Computed values

r²SCAN run on monoclinic wolframite scandium niobate finished: cell volume V (12 atoms) = 139.7 Å³
GGA-PBE run on NbW2 (space group Fmmm) finished: cell volume V (12 atoms) = 200.0 Å³
r2SCAN+rVV10 run on Föppl-structure lithium peroxide finished: cell volume V (Z = 2) = 62.96 Å³
HSE06+D3 run on magnesium indium selenide (MgIn2Se4) (space group R-3m) finished: cell volume V (hexagonal axes, Z = 3) = 547.3 Å³
r²SCAN run on CsI2K2ORb (space group I4mm) finished: cell volume V (Z = 2) = 545.7 Å³
MACE-MPA-0 (machine-learned potential) run on CdPbS4Tl2 (space group I-42m) finished: cell volume V (Z = 2) = 451.2 Å³, volume per atom = 28.20 Å³
GGA-PBEsol run on AgLa2 (space group I4/mmm) finished: cell volume V = 168.4 Å³, number of atoms in the cell = 6
r2SCAN+U run on K2NiO3 (space group Imma) finished: cell volume V = 338.4 Å³, number of formula units Z = 4